r2SCAN meta-GGA predicts that Br₂IK [P6₃/mmc] has a volume of the conventional unit cell of 389.5 Å³, a number of atoms in the cell of 8 and a volume per atom of 48.68 Å³.

SevenNet-0 (machine-learned potential) predicts that Al₁₂FeRu₃ [Amm2] has a volume of the conventional unit cell of 530.0 Å³ and a number of formula units Z of 2.

PET-OMAD-S (machine-learned potential) gives phenacite-type Ge₃N₄ a volume of the conventional unit cell (14 atoms) of 173.1 Å³.

CHGNet 0.3.0+D3(BJ) (machine-learned potential) predicts that CaI₂ [Pnma] has a volume of the conventional unit cell of 482.0 Å³ and a number of atoms in the cell of 12.

r2SCAN meta-GGA predicts that BaMg2Zn2 [I4/mmm] has a volume of the conventional unit cell (Z = 2) of 260.1 Å³ and a volume per atom of 26.01 Å³.

r2SCAN+rVV10 predicts that P₂Si [C2] has a volume of the conventional unit cell (24 atoms) of 453.1 Å³.

r2SCAN meta-GGA predicts that Ir₂MoSi₂Zr [Pmn2₁] has a volume of the conventional unit cell of 180.4 Å³ and a number of atoms in the cell of 12.

r2SCAN meta-GGA gives O₇Pd₂Sc₂ [Fd-3m] a volume of the conventional unit cell of 943.4 Å³ and a number of atoms in the cell of 88.

DFT-LDA predicts that Ru₄Sc₃W [P4/mmm] has a volume of the conventional unit cell of 121.7 Å³ and a number of formula units Z of 1.

r2SCAN0 predicts that Al₁₅CrO₄₈Y₁₆ [P-1] has a volume of the conventional unit cell (Z = 1) of 804.0 Å³.

r2SCAN meta-GGA gives Fe5CoGe6 [P2/m] a volume of the conventional unit cell (12 atoms) of 173.5 Å³.

optB86b-vdW gives Pt3Al [Pm-3m] a volume of the conventional unit cell (Z = 1) of 59.36 Å³ and a volume per atom of 14.84 Å³.

PBE+U gives CsF₆FeGa [Imma] a volume of the conventional unit cell of 593.3 Å³, a number of formula units Z of 4 and a volume per atom of 16.48 Å³.

r2SCAN+D3(BJ) predicts that In3GaSb2P2 [Amm2] has a volume of the conventional unit cell (16 atoms) of 451.1 Å³ and a volume per atom of 28.19 Å³.

r2SCAN meta-GGA gives In2S3 [C2/m] a volume of the conventional unit cell of 464.2 Å³ and a number of atoms in the cell of 20.

r2SCAN meta-GGA gives Co₂S₃Se [Pm] a volume of the conventional unit cell of 90.96 Å³ and a number of atoms in the cell of 6.

DFT (PBEsol) predicts that CaPbSn2Te4 [Cmmm] has a volume of the conventional unit cell (16 atoms) of 511.4 Å³ and a volume per atom of 31.96 Å³.

rev-vdW-DF2 predicts that Bi₂Ge₃Se₂Te₄ [R3m] has a volume of the conventional unit cell (hexagonal axes) of 951.4 Å³ and a number of atoms in the cell of 33.

r2SCAN meta-GGA predicts that Al₂CaNi [Cmcm] has a volume of the conventional unit cell of 297.9 Å³, a number of atoms in the cell of 16 and a volume per atom of 18.62 Å³.

DFT (PBE) gives AlGaP₂ [R3m] a volume of the conventional unit cell (hexagonal axes) of 250.5 Å³, a number of formula units Z of 3 and a volume per atom of 20.87 Å³.

PET-OMAD-S (machine-learned potential) predicts that LuOs₂Si₂ [I4/mmm] has a volume of the conventional unit cell (10 atoms) of 160.8 Å³.

optB88-vdW gives AlAsSeSn [P3m1] a volume of the conventional unit cell (4 atoms) of 112.3 Å³ and a volume per atom of 28.07 Å³.

PBE+D3(BJ) gives GaInS₂ [R3m] a volume of the conventional unit cell (hexagonal axes, 12 atoms) of 284.4 Å³ and a volume per atom of 23.70 Å³.

PET-OMAD-S+D3(BJ) (machine-learned potential) predicts that Ag₂Hg₂P₂S₅Se₃ [P1] has a volume of the conventional unit cell (14 atoms) of 294.1 Å³.